crystal; space group; case; theory; remark; best focus (BF) difference between two pitches on the photomask [nm]; thickness for OD 3 at 193 nm [nm]; dense-line contrast of the mask [%]; film n at 193 nm; film extinction coefficient at 193 nm
NdPd2O4; I41/a, #88; gap: HSE06; an index that was given by hand; with an index that was given by hand; 6.5; 78; 99.4; 1.98; 1.35